Formula	Space group	Functional	Result
Zr₂HfO₅Te	Pmmn	r2SCAN	unit cell volume 254.5 Å³; number of atoms in the cell 18; volume per atom 14.14 Å³
CuMgO₂	Amm2	PBEsol	unit cell volume 85.75 Å³; number of atoms in the cell 8
Al₃Pt₅	Cmmm	HSE12s+SOC	unit cell volume (16 atoms) 229.9 Å³
zirconium	Ibam	PBE	unit cell volume 281.1 Å³; number of atoms in the cell 12
Ti₇Pb₂₄GeO₄₀	P1	r²SCANh	unit cell volume 1290 Å³; number of atoms in the cell 72
zinc-blende SiGe	F-43m	PBE	unit cell volume 175.4 Å³; number of formula units Z 4
indium trihydroxide	Cc	r2SCAN	unit cell volume 244.2 Å³; number of atoms in the cell 28
cuprous hexafluoroantimonate	P3̄1c	rev-vdW-DF2	unit cell volume 220.5 Å³; number of atoms in the cell 16; volume per atom 13.78 Å³